DFT results

| formula | symmetry | method | total spin moment [μB per formula unit] |
|---|---|---|---|
| NbS₂Cl₂ | C2/m, #12 | vdW-DF-cx | 0.00 |